## vertical In2Se3-oct/HfNBr heterostructure of monolayers
r²SCAN+rVV10 with HSE06 band edges results
remark: this method failed a lab check: barrier for holes
valence band offset (HfNBr relative to In₂Se₃-oct): -0.117 eV

## vertical MoSeTe/PtSeS heterostructure of monolayers
r²SCAN+rVV10 with HSE06 band edges results
remark: this method failed a lab check: barrier for holes
valence band offset (PtSeS relative to MoSeTe): -1.52 eV

## phosphorene on SiH
r²SCAN+rVV10 with HSE06 band edges results
remark: this method failed a lab check: barrier for holes
valence band offset (SiH relative to phosphorene): -0.138 eV

## vertical BiITe/In2Se3-oct heterostructure of monolayers
r²SCAN+rVV10 with HSE06 band edges results
remark: this method failed a lab check: barrier for holes
valence band offset (In₂Se₃-oct relative to BiITe): -0.989 eV